DFT results

formula; space group; system; method; volume [Å³ per atom]
Ca2LaMg2In2; R-3m; -; r²SCAN; 30
tetragonal ZnAlCu2Mg8; P422, No. 89; -; SevenNet-l3i5 (machine-learned potential); 19
tetragonal Pt2CoSc3; P4/mmm, No. 123; -; GGA-PBEsol; 16
rhombohedral GaCu6; R-3m, No. 166; -; r²SCAN; 12
NdCu2O4; C2/c; -; r2SCANh; 12
trigonal NbTa3Ge2C2; P3m1, No. 156; -; r²SCAN; 14
orthorhombic Al3Pd2Ti3; Immm, No. 71; -; r²SCAN; 16
K4CdNp3O12; Im-3m; -; r²SCAN; 15
monoclinic RbCsPo5; Cm, No. 8; -; r2SCAN+rVV10; 43
Hf4ZrS5Se5; Cm; -; r2SCAN+D3(BJ); 24
PtPdSi2; Pmc21; -; LAK; 15
YMg2Cr3S8; R-3m; -; r²SCAN; 20
La6In5Al; Immm; -; r²SCAN; 30
tetragonal Al8Mn4Tb; I4/mmm, No. 139; -; r²SCAN; 15
hexagonal WH; P63/mmc, No. 194; -; LAK; 9
cubic InPt4Ba; F-43m, No. 216; -; MS-PBEl; 19
CsSnF2Br; Cm; -1.5% uniaxial strain along [010]; GGA-PBEsol; 29
tetragonal Mg2C; P42/mnm, No. 136; -; r²SCAN; 15
La2Ir4AlSi3; P-4m2; -; r²SCAN; 18
tetragonal LiZr5; P4/mmm, No. 123; -; MS-PBEl; 22
chalcopyrite CdSnP2; I-42d; -; r2SCAN+rVV10; 25
orthorhombic BiSbO2Se; Cmmm, No. 65; (001)-plane biaxial strain: -0.75%; MACE-MPA-0 (machine-learned potential); 18
tetragonal Pt4CaSr2Sb3; P-4m2, No. 115; -; r²SCAN; 24
monoclinic GaAgTeSe; Cc, No. 9; -; r2SCAN+rVV10; 27